{"compound": "BaNiIrAs₂", "space_group": "F222, orthorhombic", "method": "PBEsol+DMFT", "electronic specific heat coefficient Cel/T [mJ/(mol K²)]": 9.915}
{"compound": "Zr₄NiP", "space_group": "P4/mcc, tetragonal", "method": "PBEsol+DMFT", "electronic specific heat coefficient Cel/T [mJ/(mol K²)]": 12.738}
{"compound": "Sc2ZrTiCo4", "space_group": "P4/mmm", "system": "+1.2% biaxial strain in the (100) plane", "method": "PBEsol+DMFT", "electronic specific heat coefficient Cel/T [mJ/(mol K²)]": 36.184}
{"compound": "NbAu2", "space_group": "P6/mmm", "system": "+1% biaxial strain in the (0001) plane", "method": "PBEsol+DMFT", "electronic specific heat coefficient Cel/T [mJ/(mol K²)]": 2.400}
{"compound": "ZrRuAu₂", "space_group": "P4/mmm, tetragonal", "method": "PBEsol+DMFT", "electronic specific heat coefficient Cel/T [mJ/(mol K²)]": 1.472}
{"compound": "HfV₃CN₂", "space_group": "Imm2, orthorhombic", "method": "PBEsol+DMFT", "electronic specific heat coefficient Cel/T [mJ/(mol K²)]": 16.975}
{"compound": "NbO", "space_group": "Pm-3m", "system": "+1.5% uniaxial strain along [111], other dimensions held", "method": "PBEsol+DMFT", "electronic specific heat coefficient Cel/T [mJ/(mol K²)]": 2.642, "lab value": "unstrained NbO (ordered defect NaCl, Pm-3m): Sommerfeld coefficient 2.48 mJ/(mol K²)"}
{"compound": "Nb₄V₂C₃", "system": "(101̄0) surface slab, about 9 Å thick ({11-20} on the underlying hexagonal axes), with Hf for the outermost Nb", "method": "PBEsol+DMFT", "electronic specific heat coefficient Cel/T [mJ/(mol K²)]": 17.064}
{"compound": "Al₂CoCu₂", "space_group": "Fmmm, orthorhombic", "method": "PBEsol+DMFT", "electronic specific heat coefficient Cel/T [mJ/(mol K²)]": 10.010}
{"compound": "tetragonal rutile vanadium(IV) oxide (VO2)", "system": "+1.2% shear strain between [110] and [001]", "method": "PBEsol+DMFT", "electronic specific heat coefficient Cel/T [mJ/(mol K²)]": 21.237}
{"compound": "Sc₂FeRu₃C₂P₂", "space_group": "Cm, monoclinic", "method": "PBEsol+DMFT", "electronic specific heat coefficient Cel/T [mJ/(mol K²)]": 10.33}
{"compound": "NbTaInC", "space_group": "P3̄m1, trigonal", "method": "PBEsol+DMFT", "electronic specific heat coefficient Cel/T [mJ/(mol K²)]": 4.000}
{"compound": "CdCo₂P₂", "space_group": "I4/mmm, tetragonal", "system": "+1.5% biaxial strain in the (100) plane", "method": "PBEsol+DMFT", "electronic specific heat coefficient Cel/T [mJ/(mol K²)]": 13.035}
{"compound": "BaNiSn₃", "space_group": "I4mm, tetragonal", "system": "+1% biaxial strain in the (001) plane", "method": "PBEsol+DMFT", "electronic specific heat coefficient Cel/T [mJ/(mol K²)]": 4.875}
{"compound": "TaMo10", "space_group": "C2/m", "system": "(110) surface, 4.1 Å film", "method": "PBEsol+DMFT", "electronic specific heat coefficient Cel/T [mJ/(mol K²)]": 28.90}
{"compound": "Hf₂FeCu", "space_group": "Fm3̄m, cubic", "method": "PBEsol+DMFT", "electronic specific heat coefficient Cel/T [mJ/(mol K²)]": 11.496}